PBE+D3(BJ) gives monoclinic Hf3TiTe8 in P2/m, No. 10 a unit cell volume of 330.9 Å³, a number of atoms in the cell of 12 and a volume per atom of 27.57 Å³. PET-OMat-S (machine-learned potential) gives triclinic Na2LiNi3O6 in P-1, No. 2 a unit cell volume (12 atoms) of 116.9 Å³ and a volume per atom of 9.742 Å³. r2SCAN+SOC predicts that tetragonal YTiAl in P4/nmm, No. 129 has a cell volume V of 136.5 Å³, a number of atoms in the cell of 6 and a volume per atom of 22.75 Å³. WC predicts that tetragonal CaPtGaAl2 in I4mm, No. 107 has a unit-cell volume of 191.9 Å³ and a number of atoms in the cell of 10.